Computed values

Calculations on monoclinic Pb$_2$SnZn$_3$As$_3$Sb$_3$ in Cm with r2SCAN yield a Zn-site bond length averaged over the 4 nearest neighbours of 2.588 angstrom.